DFT results

compound & symmetry & system & functional & computed band-gap energy [eV] \\
\hline
C24H10F10Hg & P-1 & - & HSE06 & 4.2 \\
NaSrAsO4 & P61, no. 169 & - & r²SCAN & 4.4 \\
PbCuP2O7 & P21/c, no. 14 & - & HSE06 & 3.9 \\
BaIr2Si2 & I4/mmm, no. 139 & - & HSE06 & 0.0 \\
SrY2Se3 & Immm, no. 71 & - & HSE06 & 0.0 \\
ZnSiO3 & Fmmm, no. 69 & - & HSE06 & 5.3 \\
MgGa2HfO6 & R3 & +2.4% uniaxial strain along [11-20] & AK13 & 4.7 \\
NaGaCl3Br & Cm, no. 8 & -3.6% [010] uniaxial strain & HSE06 & 5.3 \\
Sc5Ge3 & P63/mcm, no. 193 & - & r²SCAN & 0.0 \\
TiGeN2O & Cc, no. 9 & - & HSE06 & 4.0 \\
MgRuIn & Amm2 & -1.2% biaxial strain in the (001) plane & PBEsol & 0.0 \\
CoPt2Ni & I4/mmm, no. 139 & (100) surface plane, 9.4 Å thick layer & HSE06 & 0.0 \\
WRe2S5Te & P3m1, no. 156 & cell parameters taken from WTa2S5Te & HSE06+D3(BJ) & 0.0 \\
La2Ir3GaSi4 & P-4m2 & - & r²SCAN & 0.0 \\
CsRbPo5 & Cm, no. 8 & - & r²SCAN+rVV10 & 0.0 \\
CuNi2Ti3(PO4)6 & P1, no. 1 & - & HSE06 & 3.4 \\